Simulation summary

With r²SCAN, we obtain for Y2IrCuC (space group P4/mmm) a states at the Fermi level of 0.29 per eV per atom. With HSE06, we obtain for Y2CuSn (space group P4/mmm) a lowest optical phonon at the zone centre (negative if imaginary) of 36.78 cm⁻¹. In the lab, TlInSe2 (I4/mcm) shows a density of 7.18 g/cm³ (tetragonal, single crystal, 293 K). With r²SCAN+rVV10, we obtain for tetragonal TlInSe2 (space group I4/mcm, no. 140) a density of 7.11 g/cm³, an energy above competing phases of -41 meV/atom and a cohesive energy of 3.27 eV/atom. Calculations on Y2MgF8 (space group C2/m, no. 12) with r²SCAN yield a hole mass (along c) of 3.3 m_e and a hole mass (normal to the bc plane) of 43 m_e. With r²SCAN, we obtain for Na2ErSbS4 (space group P2/m) an electron density of states mass of 0.70 m_e, an effective density of conduction states at 300 K of 1.5e+19 per cm³, a distance to the next conduction band of 0.57 eV, a hole mass of 0.61 m_e, a hole density of states mass of 0.96 m_e and an effective density of valence states at 300 K of 2.4e+19 per cm³. Calculations on monoclinic Cu2GeS3 with HSE06 + SOC yield a undoped conductivity over relaxation time (600 K) of 4.1e-05 ×10¹⁸ per Ω m s and a undoped conductivity over relaxation time (900 K) of 0.0038 ×10¹⁸ per Ω m s. Calculations on N on Se's site in Na2Se3 (space group Pnma) (site 4c at 0.38 0.25 0.2) with HSE06 yield a transition level above valence band (0/-1) of 1.17 eV and a transition level below conduction band (0/-1) of 0.23 eV. Calculations on RbAg3Br4 (space group I-42m) with r²SCAN+rVV10 yield a volume of 28.5 Å³ per atom. Calculations on La3Pd7Ga4 (space group C2/m, no. 12) with r²SCAN yield a colour CIELAB (L*) of 76, a colour CIELAB (a*) of 0.00, a colour CIELAB (b*) of 1 and a colour CIELAB (C*) of 1. Calculations on a missing Na atom (v_Na) in Na3NdSc2Te6 (space group C2/m, no. 12) (at (0, 0, 0), Wyckoff 2a) with r²SCAN+rVV10 with HSE06 band edges (remark: 4f levels left out) yield a transition level above valence band (0/-1) of 0.02 eV and a transition level below conduction band (0/-1) of 1.49 eV. With r²SCAN, we obtain for the TaMoB2(21-1) surface (space group P21/m, no. 11) (remark: on (21−1), next to Ta, at a higher saddle than the lowest, with the bond at 1.22 Å) a transition-state energy for splitting N2 in r2SCAN of 0.28 eV. Calculations on MgRhGa2 (space group Cmcm) with r²SCAN yield a formation energy of -0.53 eV per atom. With r²SCAN, we obtain for Sr4Sb6O19 (space group I23, no. 197) an electronic permittivity of 3.41, an ionic permittivity of 7.20, a refractive index of 1.85, a birefringence of 0.000, a reflectance below the gap of 0.088 and an electronic polarisability of 43.9 Å³ per formula unit. With r²SCAN+rVV10, we obtain for Ba6PdSb2 (space group P-62m) an electrons per atom (filled shells, Sb 5p) of 4.9 and a band centre from the Fermi level (filled shells, Sb 5p) of -2.32 eV. Calculations on Ca2PdZn3Al4 (space group P-4m2, no. 115) with r²SCAN yield a unscreened plasma energy of free electrons of 5.82 eV, a least unscreened plasma energy over polarisations of 5.28 eV, a lowest plasmon of 13.15 eV, a plasmonic quality −ε1/ε2 at 633 nm of 0.34, a sunlight absorbed by an opaque piece of 33 % and a daylight through a 10 nm film of 28 %. Calculations on Tl3PaPu2S6 (space group C2/m, no. 12) with r²SCAN+rVV10 yield a states at Fermi level with spin-orbit coupling of 0.51 per eV per atom.